Calculated properties

At the DFT-HSE06 level, a neutral missing Pb atom (VPb) in monoclinic O3 Pb1 Ti1 (P2₁/m) (30-atom supercell, referenced to the pure elements) shows a formation energy of 4.21 eV. At the DFT-r2SCAN level, a neutral missing Ag atom (Va_Ag) in triclinic Ag2 Ba1 Cu1 O8 V2 (P-1) (2i site at (0.29, 0.59, 0.09), Ag-rich conditions) shows a formation energy of 0.88 eV. At the DFT-r2SCAN level, neutral antisite Fe on the Al sublattice (FeAl) in tetragonal Al1 Co1 Fe4 (P4/mmm) (24-atom supercell, referenced to the pure elements) shows a formation energy of 0.21 eV. At the DFT-r2SCAN level, a neutral missing Sc atom (VSc) in monoclinic ordered Sc₂Te₀.₅S₂.₅ (C2) (scandium-rich environment) shows a formation energy of 6.71 eV. At the PET-OMAD-S (machine-learned potential) level, a neutral missing Pt atom (VPt) (next to 8 Pt and 4 Ru) in tetragonal Pd1 Pt6 Ru1 (P4/mmm) (32-atom supercell, referenced to the pure elements) shows a formation energy of 1.27 eV. At the DFT-HSE06 level, a neutral missing Pd atom (VPd) in orthorhombic Br4 K1 Pd1 Rb1 (Pmmm) (28-atom supercell, referenced to the pure elements) (remark: doubtful: it includes the strain energy of another functional's geometry) shows a formation energy of 3.38 eV. At the DFT-r2SCAN level, a neutral missing Pd atom (VPd) (4-fold site) in tetragonal Au1 Ca2 Ga4 Pd3 (P-4m2) (30-atom supercell, referenced to the pure elements) shows a formation energy of 1.40 eV. At the DFT-r2SCAN level, a neutral missing As atom (VAs) in trigonal As2 Ca1 Mn2 (P-3m1) (arsenic-rich environment) shows a formation energy of 4.06 eV. At the PET-MAD-S 1.6 (machine-learned potential) level, a neutral missing Se atom (VSe) (site 3 of 5) in monoclinic Cd4 Mg2 S1 Se5 (Pm) (48-atom supercell, referenced to the pure elements) shows a formation energy of 3.17 eV. According to DFT-HSE06, a neutral missing Se atom (VSe) (site 5 of 7) in trigonal ordered Cd₀.₈₇₅Hg₀.₁₂₅Se₀.₈₇₅Te₀.₁₂₅ (P3m1) (48-atom supercell, referenced to the pure elements) (remark: doubtful: it includes the strain energy of another functional's geometry) has a formation energy of 3.27 eV. At the DFT-HSE06 level, neutral antisite As on the Sb sublattice (AsSb) (site 2 of 3) in monoclinic As1 Ga5 In1 Sb5 (P2) (24-atom supercell, referenced to the pure elements) (remark: doubtful: it includes the strain energy of another functional's geometry) shows a formation energy of -0.16 eV. At the DFT-PBEsol level, a neutral missing Sr atom (VSr) in tetragonal Au1 F4 Sr1 (I4/mcm) (24-atom supercell, referenced to the pure elements) shows a formation energy of 7.92 eV. According to DFT-r2SCAN, a neutral missing Sn atom (VSn) in tetragonal Ca3 Sn1 Te4 (P4/mmm) (tin-rich environment) has a formation energy of 0.65 eV. According to DFT-HSE06, a neutral O vacancy (site 3 of 3) in NaLa2IrO6 (P21/c) (40-atom cell, from the pure elements) (remark: doubtful: it includes the strain energy of another functional's geometry) has a formation energy of 3.70 eV. At the DFT-r2SCAN level, a neutral missing Pt atom (VPt) in cubic Bi1 Hf6 Pt1 (Pm-3) (32-atom supercell, referenced to the pure elements) shows a formation energy of 5.58 eV. At the DFT-r2SCAN level, a neutral missing W atom (VW) in orthorhombic B7 W1 Y3 (Cmcm) (tungsten-rich environment) shows a formation energy of 4.14 eV. At the rVV10 level, a neutral I vacancy (site 1 of 4) in I (C2) (24-atom cell, from the pure elements) shows a formation energy of 1.31 eV. At the DFT-HSE06 level, a neutral missing N atom (VN) (next to 5 Ti and 1 Zr) in orthorhombic ordered Zr₀.₅Ti₁.₅N (Amm2) (24-atom supercell, referenced to the pure elements) (remark: doubtful: it includes the strain energy of another functional's geometry) shows a formation energy of 4.21 eV. At the DFT-HSE06 level, a neutral missing Ga atom (VGa) (site 3 of 3) in monoclinic Ga5 In1 P6 (P2) (24-atom supercell, referenced to the pure elements) (remark: doubtful: it includes the strain energy of another functional's geometry) shows a formation energy of 5.15 eV. At the PET-MAD-S 1.6 (machine-learned potential) level, a neutral missing Cu atom (VCu) (8-fold site) in tetragonal Cu5 In2 Ti1 (P4/mmm) (32-atom supercell, referenced to the pure elements) shows a formation energy of 0.54 eV. According to DFT-r2SCAN, neutral antisite Ni on the Ru sublattice (NiRu) in orthorhombic Al4 Cu2 Ni1 Ru1 (Amm2) (32-atom supercell, referenced to the pure elements) has a formation energy of 0.55 eV. According to r²SCAN+SOC, a neutral missing Pd atom (VPd) (site 1 of 3) in tetragonal Pd5 Zr3 (P4/mmm) (32-atom simulation cell, Zr-rich chemical potentials) (remark: doubtful: it includes the strain energy of another functional's geometry) has a formation energy of 1.23 eV. According to PET-OMAD-S (machine-learned potential), a neutral Se-on-Sn antisite (site 2 of 3) in Sn3Ge5Se3Te5 (Pm) (32-atom cell, from the pure elements) has a formation energy of 0.83 eV. According to DFT-PBEsol, a neutral missing Zn atom (VZn) (site 3 of 3) in monoclinic Pd1 Zn3 (C2/m) (32-atom simulation cell, Pd-rich chemical potentials) (remark: doubtful) has a formation energy of 0.41 eV.